Compound; Symmetry; Theory; Result; experiment
tetragonal ordered CaNiGe0.5Si0.5; No. 99; r2SCAN; "shear modulus G 40.5 GPa; Young modulus 101 GPa; Poisson ratio 0.25; calculated density 4.41 g cm⁻³; bulk modulus −V(∂P/∂V) 66.0 GPa; elastic anisotropy index Aᵁ 0.36"; -
tetragonal ScMnCo2C; No. 123; r2SCAN; "shear modulus G 79.3 GPa; Young modulus 199 GPa; Poisson ratio 0.25; calculated density 6.51 g cm⁻³; bulk modulus −V(∂P/∂V) 134 GPa; elastic anisotropy index Aᵁ 0.96"; -
tetragonal ZrGeSb; No. 129; r2SCAN+rVV10; "shear modulus G 82 GPa; Young modulus 197 GPa"; -
monoclinic ordered Zr0.5Ti0.5Si; No. 11; r2SCAN; "shear modulus G 98.2 GPa; Young modulus 242 GPa; Poisson ratio 0.23; calculated density 4.98 g cm⁻³; bulk modulus −V(∂P/∂V) 149 GPa; elastic anisotropy index Aᵁ 0.37"; -
ice XI (water); -; r2SCAN+rVV10; "shear modulus G 5.1 GPa; Young modulus 13.8 GPa; Poisson ratio 0.35; calculated density 1.01 g cm⁻³; bulk modulus −V(∂P/∂V) 15.0 GPa; elastic anisotropy index Aᵁ 0.12"; "density = 0.92 g/cm³ (ice XI (orthorhombic)); H2O (hexagonal ice, P63/mmc): Poisson's ratio = 0.331 (250 K, Hill average from single-crystal elastic constants, ultrasonic pulse); H2O (ice, P63/mmc): shear modulus = 3.7 GPa (269 K), Young's modulus = 9.9 GPa (269 K), bulk modulus = 9 GPa"
tetragonal SrPt3Ge; No. 107; r2SCAN; "shear modulus G 46.2 GPa; Young modulus 124 GPa; Poisson ratio 0.35; calculated density 12.8 g cm⁻³; bulk modulus −V(∂P/∂V) 133 GPa; elastic anisotropy index Aᵁ 0.08"; -
tetragonal Sc5MgIr4; No. 123; r2SCAN; "shear modulus G 48.5 GPa; Young modulus 126 GPa; Poisson ratio 0.30; calculated density 9.46 g cm⁻³; bulk modulus −V(∂P/∂V) 96.2 GPa; elastic anisotropy index Aᵁ 2.1"; -
orthorhombic Ba2Ag5GaAl4; No. 38; r2SCAN; "shear modulus G 33.8 GPa; Young modulus 85.5 GPa; Poisson ratio 0.27; calculated density 6.21 g cm⁻³; bulk modulus −V(∂P/∂V) 60.7 GPa; elastic anisotropy index Aᵁ 0.25"; -
rhombohedral BiScIn2O6; No. 146; r2SCAN; "shear modulus G 57.8 GPa; Young modulus 154 GPa; Poisson ratio 0.34; calculated density 7.23 g cm⁻³; bulk modulus −V(∂P/∂V) 153 GPa; elastic anisotropy index Aᵁ 0.20"; -
Nb2WB2; P4/mbm; r2SCAN; "shear modulus G 205 GPa; Young modulus 496 GPa"; -
orthorhombic MnCo2Sn3; No. 65; r2SCAN; "shear modulus G 59.7 GPa; Young modulus 149 GPa; Poisson ratio 0.25; calculated density 8.19 g cm⁻³; bulk modulus −V(∂P/∂V) 98.6 GPa; elastic anisotropy index Aᵁ 0.15"; -
rhombohedral Zr2CN; No. 166; r2SCAN; "shear modulus G 180.5 GPa; Young modulus 436 GPa"; -
tetragonal Hf3FeAl12; No. 123; r2SCAN; "shear modulus G 75.7 GPa; Young modulus 185 GPa; Poisson ratio 0.22; calculated density 5.91 g cm⁻³; bulk modulus −V(∂P/∂V) 112 GPa; elastic anisotropy index Aᵁ 0.11"; -
tetragonal Ca3Pd2; No. 139; r2SCAN+rVV10; "shear modulus G 20 GPa; Young modulus 52 GPa"; -
LaAg3Au; P21/m; r2SCAN; "shear modulus G 16.8 GPa; Young modulus 47.2 GPa; Poisson ratio 0.41; calculated density 10.2 g cm⁻³; bulk modulus −V(∂P/∂V) 83.6 GPa; elastic anisotropy index Aᵁ 3.1"; -
MgTiN2; Fd-3m; r2SCAN; "shear modulus G 172 GPa; Young modulus 410 GPa"; -